Formula  Symmetry  Case  Theory  Result
tetragonal LaIr2Zn2  I4/mmm  -  MACE-MPA-0 (machine-learned potential)  C44 15.33 GPa; ν_H 0.413
orthorhombic MgCd2Te3  Cmc21  -  CAM-B3LYP  minimum optical phonon frequency ω_min at the Γ point (imaginary modes negative) 37.16 cm⁻¹
V2RuC  P63/mmc  -  r2SCAN meta-GGA  formation energy per atom -0.46 eV per atom
BaAgSF  P4/nmm  neutral S vacancy, S-rich  r2SCAN meta-GGA  E_f (unrelaxed) 3.00 eV; net magnetic moment change Δμ 0.0 μB
hexagonal CaAlAsO  P63mc  -  r2SCAN+D3(BJ)-ATM  minimum optical phonon frequency ω_min at the Γ point (imaginary modes negative) 80.28 cm⁻¹; relative permittivity ε_r (electronic contribution, averaged over directions) 5.793; direction-averaged n(0) 2.407; n_e − n_o -0.376
orthorhombic Sr6RhPt  Amm2  -  r2SCAN+rVV10  ρλ along the worst axis 48.1 ×10⁻¹⁶ Ω m²
tetragonal MgPt5P  P4/mmm  neutral P vacancy, in the phosphorus-rich limit  r2SCAN meta-GGA  E_f (unrelaxed) 3.96 eV; net magnetic moment change Δμ 0.0 μB
monoclinic Rb2NpSe3  C2/m  -  r2SCAN+rVV10  11 component of the elastic stiffness tensor in Voigt notation 60.9 GPa; 12 component of the elastic stiffness tensor in Voigt notation 20.9 GPa; 13 component of the elastic stiffness tensor in Voigt notation 19.3 GPa; 22 component of the elastic stiffness tensor in Voigt notation 60.1 GPa; 23 component of the elastic stiffness tensor in Voigt notation 18.8 GPa; 33 component of the elastic stiffness tensor in Voigt notation 50.5 GPa